Simulation summary

AgPS [Pnma, no. 62] / DFT-r2SCAN / mean optical dielectric constant: 9.09
Ba5MgAg4 [P4/mmm] / DFT-r2SCAN / formation energy: -0.19 eV per atom
Al2In4AsSb5 [P3m1, no. 156] / PET-MAD-S 1.6 (machine-learned potential) / lowest Γ-point phonon frequency excluding acoustic modes (imaginary reported as negative): 24.44 1/cm
rock-salt BaO, (001) in-plane biaxial strain of +2.4% / DFT (LDA) / E(ε) − E(0): 10.94 meV atom⁻¹ / average in-plane normal stress (+ tensile, − compressive): 3.525 GPa
Ta4HfC3N [Cm, no. 8], under uniaxial strain of +0.5% in the [100] direction / DFT-PBEsol / 589 nm reflectivity: 58.75 % / n(589 nm): 3.245 / absorption index k at 589 nm: 3.667 / n(193 nm): 2.213 / absorption index k at 193 nm: 1.937
Co2GaGe [Fm-3m], +2.25% uniaxial strain along [111], other dimensions held / DFT-PBEsol / average DOS within approximately ±0.2 eV of the Fermi level: 0.409 states/eV per atom / mean carrier speed at the Fermi energy: 4.542 10⁵ m/s / spin polarization near E_F: 28.25 % / max. atomic spin moment m_s: 0.626 μB / MCA energy (positive for easy-axis anisotropy): -0.005 meV atom⁻¹ / volumetric magnetocrystalline anisotropy K_mc (positive for easy axis, negative for easy plane): -0.071 MJ/m³
Mn3GeC [Pm-3m, no. 221] / DFT-r2SCAN / electric field gradient (EFG) V_zz at manganese nuclei: -12.2 ×10²¹ V/m² / EFG asymmetry parameter η at the Mn site: 0.13 / magnitude of the Mn quadrupole coupling constant: 97.3 MHz / max. NQR freq. (Mn): 29.1 MHz / electric field gradient (EFG) V_zz at germanium nuclei: 3.38 ×10²¹ V/m² / EFG asymmetry parameter η at the Ge site: 0.00
In3CrZr3S8 [P21/m] / DFT-r2SCAN / theoretical band-gap energy: 0.00 eV
Na2Se5 [C2/m, no. 12], strained +2.25% in shear between [001] and [010] / GW (G0W0@HSE06) / theoretical band-gap energy: 1.48 eV
AlPd4Sr2Ge3 [P-4m2, no. 115] / DFT-r2SCAN / D(E_F): 0.52 per eV per atom
W5Ta3 [Cmmm, no. 65] / EAM (force field) / lowest Γ-point phonon frequency excluding acoustic modes (imaginary reported as negative): 100.9 1/cm
ordered Ge0.125Si0.875 [P-43m, no. 215], (110)-oriented surface, 4 Si termination above GeSi3, from the bulk band edges / DFT-r2SCAN / surface electron affinity χ: 4.65 eV
Sn2BO3Br [P321] / DFT-r2SCAN / effective mass of electrons: 0.80 m_e
Zr8Cu [I4/mmm] / DFT-r2SCAN / CIELAB lightness: 79 / CIELAB a*: 5 / b* value: 1 / C* value in CIELAB color space: 5
AgCeNaS3 [P21/m, no. 11] / DFT-r2SCAN / m_h* along b: 1.3 m_e / hole mass 21° off [101]: 25 m_e
GaBiF6 [R-3, no. 148], biaxially strained by +1% in the (11-20) plane, cell otherwise fixed / DFT-r2SCAN (remark: doubtful: it relaxed to a cell whose proportions differ from the given one's by over 8%) / theoretical band-gap energy: 5.49 eV